rhombohedral In4 P4 S1 Zn1 in R3m by PBEsol → volume of the conventional unit cell (hexagonal axes) 727.6 Å³, number of formula units Z 3
trigonal palladium ditelluride in P-3m1 by rev-vdW-DF2 → cell volume (Z = 1) 74.23 Å³
orthorhombic Al2 As5 Ga4 P1 in Pmm2 by PBEsol → cell volume 267.5 Å³, number of atoms in the cell 12
B2 thorium monoarsenide by PBE → cell volume V (2 atoms) 48.64 Å³, volume per atom 24.32 Å³
monoclinic Hg1 Li2 S3 Se1 Si1 in Cm by HSE06 → unit cell volume 342.3 Å³, number of atoms in the cell 16
hexagonal B1 Na1 Pd3 in P6/mmm by HSE06 → cell volume V 147.9 Å³, number of atoms in the cell 10
chalcopyrite zinc germanium diphosphide in I-42d by r2SCAN, at 300 K with vibrations → unit cell volume (16 atoms) 320.8 Å³, volume per atom 20.05 Å³
orthorhombic Cs2 O3 Pb1 in Cmcm by r2SCAN → conventional cell volume (Z = 4) 543.4 Å³